Calculated properties

## SrSb2Te4 (Pnma)
r2SCAN+rVV10 results
unit-cell volume (28 atoms): 953.1 Å³

## Co₃NiSi₈ (C2/m, No. 12)
DFT (PBE) results
unit-cell volume: 311.6 Å³
number of formula units Z: 2

## Ag2CdGeTe4 (I-4)
r2SCAN meta-GGA results
unit-cell volume: 516.7 Å³
number of atoms in the cell: 16

## Fe₅Ni₆Ge (Immm, No. 71)
r2SCAN meta-GGA results
unit-cell volume: 272.2 Å³
number of atoms in the cell: 24

## Zn₂Ge₂AsP₃ (C2, No. 5)
r2SCAN meta-GGA results
unit-cell volume: 328.5 Å³
number of formula units Z: 2
volume per atom: 20.53 Å³

## VAu₂ (Cmcm, No. 63)
DFT (PBE) results
unit-cell volume: 201.0 Å³
number of atoms in the cell: 12

## BaCu₂Ga₂ (I4/mmm, No. 139)
vdW-DF2 results
unit-cell volume (Z = 2): 238.1 Å³

## MgZrRhIn (F4̄3m, No. 216)
DFT (PBEsol) results
unit-cell volume: 291.8 Å³
number of formula units Z: 4

## Ti₃Mo₂WGe₂Si (Amm2, No. 38)
r2SCAN-L results
unit-cell volume: 279.3 Å³
number of atoms in the cell: 18
volume per atom: 15.52 Å³

## HfMo₂O₅ (P1̄, No. 2)
r2SCAN+rVV10 results
unit-cell volume: 178.2 Å³
number of atoms in the cell: 16
volume per atom: 11.14 Å³

## In₃AlN₃P (P3m1, No. 156)
HSE06 hybrid DFT results
unit-cell volume: 131.8 Å³
number of formula units Z: 1

## ReCoCu₂AuGe (P2₁/m, No. 11)
r2SCAN meta-GGA results
unit-cell volume (Z = 8): 659.5 Å³